Simulation summary

C5H12ClN3O2 [P2_1, #4] by r²SCAN+rVV10 → distance to the convex hull 89 meV atom⁻¹, cohesive energy (E_coh) 4.30 eV/atom, crystal density 1.56 g/cm³
In2BiSe [Fd-3m, #227] by vdW-DF3-opt1 → calculated band gap 0.0 eV
Sc(OH)I2·5H2O [P-1, #2] by r²SCAN+rVV10 → stiffness coefficient c11 21.1 GPa, stiffness coefficient c12 11.9 GPa, stiffness coefficient c13 18.5 GPa, stiffness coefficient c22 33.4 GPa, stiffness coefficient c23 16.8 GPa, stiffness coefficient c33 34.3 GPa
Rh7Ga3 [C2/m, #12] by r²SCAN → volume-normalized absorption cross section of a small nanosphere in water (400–700 nm) 12 μm²/μm³, volume-normalized absorption cross section of a small nanosphere in water (700–1350 nm) 3.3 μm²/μm³
Mg2Hf2Zr [I4/mmm, #139] by GGA-PBEsol → C33 83.30 GPa, C44 65.75 GPa, νH 0.253, polycrystalline P-wave velocity 4.099 km/s, transverse acoustic velocity vT in polycrystalline form 2.357 km/s, elastic-constant Debye temperature TD 279.1 K
Sr2TeSeV4O16 [C2/m, #12] by r²SCAN → calculated minimum vertical band gap 1.737 eV
Sc2RuGa8 [P4/mmm, #123] by r²SCAN → D(EF) 0.27 per eV per atom
Cs2S2O7 [C2/c] by HSE → calculated direct band gap 7.13 eV, calculated fundamental gap including spin–orbit effects 7.13 eV